Computed values

face-centered cubic Au(111)/rhombohedral Y2C(0001) stack
functional: r2SCAN+rVV10
work of separation: 3.61 J/m2
minimum atom–atom distance between film and substrate: 2.91 Å
ΔΦ (film relative to the substrate): 1.16 eV

Al2Ag2Te3S (C2, no. 5), interstitial H, in the growth environment that most promotes this defect
functional: r2SCAN+rVV10 with HSE06 band edges
formation energy for EF in the middle of the band gap: 1.52 eV

Fe3Tl2S4(110) surface (Ibam, no. 72), top layer Tl, then 2 S, from the bulk band edges
functional: r²SCAN
E_vac − E_VBM: 4.26 eV

Rb3Cu2Cl7 (Ccce)
functional: r2SCAN + SOC
Cu orbital moment for magnetization along the b axis: 0.028 Bohr magnetons
mL(Cu) with spins along the c direction: 0.041 Bohr magnetons

Ga12PdY4(111) surface (Im-3m, no. 229), top layer 3 Ga, then Y4Ga6
functional: r²SCAN
work function Φ: 4.13 eV

Zn2FeHf3 (Cmmm, no. 65)
functional: r²SCAN
iron site moment: 1.71 Bohr magnetons

Sr2LaNbO6 (C2/m)
functional: r²SCAN
E_form: -3.27 eV atom⁻¹

Ti5VIr6 (Immm)
functional: r²SCAN
principal component of the electric field gradient at the vanadium site: -2.04 ×10²¹ V/m²
V-site field-gradient asymmetry parameter: 0.20
absolute value of the nuclear quadrupole coupling constant of vanadium: 2.57 MHz
highest NQR transition frequency for V: 0.548 MHz